Simulation summary

When a sheet of InAlO3 (two layers, turned 180°, O over Al) is calculated with PBE+D3(BJ), the binding energy per unit area between the two layers is 0.409 J/m^2.